Q: What does r²SCAN+rVV10 and r²SCAN give for Ag2MgSnTe4 [I-42m]?
A: The second-order elastic constant C11 is 52.0 GPa, the second-order elastic constant C12 is 39.0 GPa, the second-order elastic constant C13 is 37.8 GPa, the second-order elastic constant C33 is 53.7 GPa, the second-order elastic constant C44 is 17.0 GPa and the second-order elastic constant C66 is 18.0 GPa.

Q: What does DFT-r2SCAN give for Ta2VB4 [Immm]?
A: The second-order elastic constant C44 is 231 GPa, the second-order elastic constant C55 is 224 GPa and the second-order elastic constant C66 is 247 GPa.

Task: estimate the DFT-r2SCAN result for NaMg2V3O10 [P-1].
Answer: second-order elastic constant C24 3.0 GPa, second-order elastic constant C25 -4.8 GPa, second-order elastic constant C26 -14.4 GPa, second-order elastic constant C34 2.7 GPa, second-order elastic constant C35 -6.9 GPa and second-order elastic constant C36 -0.4 GPa

Task: estimate the DFT-r2SCAN result for SrPt2AlGe [P4/nmm].
Answer: second-order elastic constant C11 145 GPa, second-order elastic constant C12 68.7 GPa, second-order elastic constant C13 94.4 GPa, second-order elastic constant C33 146 GPa, second-order elastic constant C44 49.9 GPa and second-order elastic constant C66 6.4 GPa

Task: estimate the r²SCAN+rVV10 result for SrGa2Te4 [Cccm].
Answer: second-order elastic constant C11 70.5 GPa, second-order elastic constant C12 15.9 GPa, second-order elastic constant C13 14.1 GPa, second-order elastic constant C22 50.8 GPa, second-order elastic constant C23 12.3 GPa and second-order elastic constant C33 51.4 GPa

Task: estimate the DFT-r2SCAN result for Fe4Ni3 [P6/mmm].
Answer: second-order elastic constant C11 372 GPa, second-order elastic constant C12 112 GPa, second-order elastic constant C13 81.1 GPa, second-order elastic constant C33 391 GPa and second-order elastic constant C44 70.8 GPa

Q: What does DFT-r2SCAN give for Ni5RhPt4 [P4/mmm]?
A: The second-order elastic constant C11 is 388 GPa, the second-order elastic constant C12 is 141 GPa, the second-order elastic constant C13 is 189 GPa, the second-order elastic constant C33 is 301 GPa, the second-order elastic constant C44 is 137 GPa and the second-order elastic constant C66 is 81.7 GPa.

Task: estimate the r²SCAN+U result for CaGeVO5 [C2/c] (remark: elastically unstable).
Answer: second-order elastic constant C44 15.2 GPa, second-order elastic constant C55 93.3 GPa, second-order elastic constant C66 39.5 GPa, second-order elastic constant C15 42.6 GPa, second-order elastic constant C25 6.4 GPa and second-order elastic constant C35 -18.7 GPa

Task: estimate the DFT-r2SCAN result for Sc2Pd3Cu2 [C2/m].
Answer: second-order elastic constant C44 71.2 GPa, second-order elastic constant C55 45.7 GPa, second-order elastic constant C66 62.9 GPa, second-order elastic constant C15 -20.1 GPa, second-order elastic constant C25 -6.0 GPa and second-order elastic constant C35 23.7 GPa

Q: What does DFT-r2SCAN give for La2NiIr [P21/m]?
A: The second-order elastic constant C44 is 18.6 GPa, the second-order elastic constant C55 is 21.4 GPa, the second-order elastic constant C66 is 31.6 GPa, the second-order elastic constant C15 is -2.2 GPa, the second-order elastic constant C25 is -0.1 GPa and the second-order elastic constant C35 is -4.9 GPa.

Q: What does DFT-r2SCAN give for Ca2CuFeO3S [P4/nmm]?
A: The second-order elastic constant C11 is 187 GPa, the second-order elastic constant C12 is 93.1 GPa, the second-order elastic constant C13 is 69.5 GPa, the second-order elastic constant C33 is 154 GPa, the second-order elastic constant C44 is 52.9 GPa and the second-order elastic constant C66 is 69.5 GPa.

Q: What does DFT-r2SCAN give for L11 PtAg?
A: The second-order elastic constant C11 is 317 GPa, the second-order elastic constant C12 is 133 GPa, the second-order elastic constant C13 is 119 GPa, the second-order elastic constant C33 is 267 GPa, the second-order elastic constant C44 is 33.6 GPa and the second-order elastic constant C14 is -15.1 GPa.

Q: What does DFT-r2SCAN give for Cu2ZrTeSeS [C2/m]?
A: The second-order elastic constant C11 is 88.9 GPa, the second-order elastic constant C12 is 33.9 GPa, the second-order elastic constant C13 is 30.4 GPa, the second-order elastic constant C22 is 107 GPa, the second-order elastic constant C23 is 29.9 GPa and the second-order elastic constant C33 is 54.7 GPa.

Task: estimate the DFT-r2SCAN result for Ba3NiON2 [P4/mmm].
Answer: second-order elastic constant C11 106 GPa, second-order elastic constant C12 41.4 GPa, second-order elastic constant C13 44.2 GPa, second-order elastic constant C33 146 GPa, second-order elastic constant C44 21.4 GPa and second-order elastic constant C66 39.1 GPa

Q: What does DFT-r2SCAN give for InVSe3 [P21/m]?
A: The second-order elastic constant C11 is 70.0 GPa, the second-order elastic constant C12 is 21.1 GPa, the second-order elastic constant C13 is -1.3 GPa, the second-order elastic constant C22 is 95.0 GPa, the second-order elastic constant C23 is 10.7 GPa and the second-order elastic constant C33 is 43.8 GPa.

Q: What does r²SCAN+U give for Tutton salt Cs2Mn(SeO4)2·6H2O?
A: The second-order elastic constant C11 is 34.7 GPa, the second-order elastic constant C12 is 17.3 GPa, the second-order elastic constant C13 is 20.4 GPa, the second-order elastic constant C22 is 38.0 GPa, the second-order elastic constant C23 is 14.4 GPa and the second-order elastic constant C33 is 36.7 GPa.

Task: estimate the DFT-r2SCAN result for Mg4RuIrSn2 [P-6m2].
Answer: second-order elastic constant C11 188 GPa, second-order elastic constant C12 110 GPa, second-order elastic constant C13 46.9 GPa, second-order elastic constant C33 128 GPa and second-order elastic constant C44 36.0 GPa

Task: estimate the DFT-r2SCAN result for RuP2O7 [P-1].
Answer: second-order elastic constant C11 166 GPa, second-order elastic constant C12 51.7 GPa, second-order elastic constant C13 59.5 GPa, second-order elastic constant C22 104 GPa, second-order elastic constant C23 67.7 GPa and second-order elastic constant C33 115 GPa

Task: estimate the DFT-r2SCAN result for LiHgNpO5 [C2/c].
Answer: second-order elastic constant C11 68.9 GPa, second-order elastic constant C12 36.6 GPa, second-order elastic constant C13 44.9 GPa, second-order elastic constant C22 91.8 GPa, second-order elastic constant C23 44.5 GPa and second-order elastic constant C33 106 GPa

Task: estimate the DFT-r2SCAN result for ZnMnCrS4 [Imma].
Answer: second-order elastic constant C11 144 GPa, second-order elastic constant C12 45.5 GPa, second-order elastic constant C13 77.0 GPa, second-order elastic constant C22 149 GPa, second-order elastic constant C23 78.0 GPa and second-order elastic constant C33 110 GPa

Q: What does r²SCAN+rVV10 give for BaTiSe3 [P63/mmc] (remark: elastically unstable)?
A: The second-order elastic constant C11 is 80.9 GPa, the second-order elastic constant C12 is 35.4 GPa, the second-order elastic constant C13 is 21.0 GPa, the second-order elastic constant C33 is 104 GPa and the second-order elastic constant C44 is -5.7 GPa.

Task: estimate the DFT-r2SCAN result for YOsB2 [Pnma].
Answer: second-order elastic constant C44 173 GPa, second-order elastic constant C55 151 GPa and second-order elastic constant C66 104 GPa

Task: estimate the r²SCAN+U result for Fe(SeO3)F [P21/c].
Answer: second-order elastic constant C44 39.4 GPa, second-order elastic constant C55 41.0 GPa, second-order elastic constant C66 31.8 GPa, second-order elastic constant C15 -5.5 GPa, second-order elastic constant C25 5.4 GPa and second-order elastic constant C35 -10.2 GPa

Q: What does r²SCAN+rVV10 give for Cs2SnAs2 [Ibam] (remark: elastically unstable)?
A: The second-order elastic constant C11 is 30.6 GPa, the second-order elastic constant C12 is 13.8 GPa, the second-order elastic constant C13 is 9.1 GPa, the second-order elastic constant C22 is 35.8 GPa, the second-order elastic constant C23 is 5.5 GPa and the second-order elastic constant C33 is 54.6 GPa.

Task: estimate the DFT-r2SCAN result for RhIr2Zn5 [I4/mmm].
Answer: second-order elastic constant C11 240 GPa, second-order elastic constant C12 172 GPa, second-order elastic constant C13 167 GPa, second-order elastic constant C33 253 GPa, second-order elastic constant C44 119 GPa and second-order elastic constant C66 119 GPa

Q: What does r²SCAN+rVV10 give for GeO2N [P2/m]?
A: The second-order elastic constant C44 is 5.3 GPa, the second-order elastic constant C55 is 4.0 GPa, the second-order elastic constant C66 is 39.5 GPa, the second-order elastic constant C15 is -0.1 GPa, the second-order elastic constant C25 is 1.7 GPa and the second-order elastic constant C35 is 2.1 GPa.

Q: What does DFT-r2SCAN give for Er4Rh7Ge6 [Im-3m]?
A: The second-order elastic constant C11 is 253 GPa, the second-order elastic constant C12 is 101 GPa and the second-order elastic constant C44 is 97.1 GPa.

Q: What does DFT-r2SCAN give for Ni3Cu2Ga2 [C2/m]?
A: The second-order elastic constant C44 is 67.6 GPa, the second-order elastic constant C55 is 49.7 GPa, the second-order elastic constant C66 is 103 GPa, the second-order elastic constant C15 is -50.5 GPa, the second-order elastic constant C25 is 21.1 GPa and the second-order elastic constant C35 is 25.3 GPa.

Q: What does DFT-r2SCAN give for Ag3MnPd3O8 [C2/m]?
A: The second-order elastic constant C11 is 162 GPa, the second-order elastic constant C12 is 62.9 GPa, the second-order elastic constant C13 is 72.8 GPa, the second-order elastic constant C22 is 216 GPa, the second-order elastic constant C23 is 70.9 GPa and the second-order elastic constant C33 is 221 GPa.

Q: What does DFT-r2SCAN give for Pd3Pt [Cmmm]?
A: The second-order elastic constant C44 is 83.5 GPa, the second-order elastic constant C55 is 35.6 GPa and the second-order elastic constant C66 is 80.3 GPa.

Task: estimate the DFT-r2SCAN result for Mg6CuIn2 [P-62m].
Answer: second-order elastic constant C11 96.4 GPa, second-order elastic constant C12 30.0 GPa, second-order elastic constant C13 32.1 GPa, second-order elastic constant C33 66.5 GPa and second-order elastic constant C44 19.0 GPa

Q: What does r²SCAN+U give for La4MgMo2O12 [P-1]?
A: The second-order elastic constant C45 is 2.5 GPa, the second-order elastic constant C46 is -4.2 GPa and the second-order elastic constant C56 is 3.1 GPa.